Computed values

* copper silicide CuSi in #71, Ge at infinite dilution: r²SCAN heat of solution of Ge on Si's site 0.23 eV, heat of solution of Ge on Si's site at saturation 0.23 eV, change of volume by one atom of Ge on Si's site 3.0 Å³